First-principles data

monoclinic diantimony pentoxide [P21/c, #14] by PET-MAD-S 1.6 (machine-learned potential) => volume of the conventional unit cell 161.0 Å³, number of formula units Z 2
orthorhombic silicon monotelluride [Cmc21, #36] by vdW-DF-cx => unit cell volume 219.6 Å³, number of atoms in the cell 8
cubic caesium germanium iodide by DFT-LDA (remark: doubtful: differences from other cells or methods may come from unequal k-meshes, smearings or other settings) => unit cell volume (5 atoms) 196.6 Å³, volume per atom 39.31 Å³
trigonal chromium diselenide [P-3m1, #164] by r2SCAN+rVV10 => volume of the unit cell 60.78 Å³, number of formula units Z 1
monoclinic C3IN [P21/m, #11] by r2SCAN+rVV10+SOC (remark: doubtful: it relaxed to a cell whose proportions differ from the given one's by over 8%) => conventional cell volume (Z = 2) 206.0 Å³
Co2Ni3Cu [P4/mmm] by PET-OMat-S (machine-learned potential) => unit-cell volume (Z = 1) 65.69 Å³, volume per atom 10.95 Å³
rhombohedral ZrNbBSi [R3m, #160] by PET-OMat-S (machine-learned potential) => unit-cell volume (hexagonal axes) 188.7 Å³, number of formula units Z 3
hexagonal Ni3PdInBi [P-6m2, #187] by DFT-LDA => volume of the unit cell (6 atoms) 88.90 Å³
orthorhombic CoPtGe8 [C222, #21] by r2SCAN meta-GGA => cell volume 335.8 Å³, number of atoms in the cell 20
orthorhombic Na2ReNCl4 [Imm2, #44] by rev-vdW-DF2 => unit cell volume 387.5 Å³, number of atoms in the cell 16
NiTe6O13 [R-3] by r2SCAN+U => unit cell volume (hexagonal axes, 120 atoms) 1710 Å³
tetragonal strontium disulfide [I4/mcm, #140] by r2SCAN meta-GGA => cell volume 288.7 Å³, number of atoms in the cell 12, volume per atom 24.06 Å³
trigonal Ti3S4Te2 [P3m1, #156] by DFT-LDA => unit cell volume (Z = 1) 181.1 Å³
trigonal SrCaZn2Si2 [P-3m1, #164] by DFT (PBEsol) => volume of the unit cell 130.1 Å³, number of formula units Z 1, volume per atom 21.69 Å³
monoclinic ZnH(BF4) [C2/c, #15] by HSE06+D3 => cell volume V 329.0 Å³, number of atoms in the cell 28
Li2CoTiO4 [P2/c] by r2SCAN+U => cell volume (16 atoms) 145.9 Å³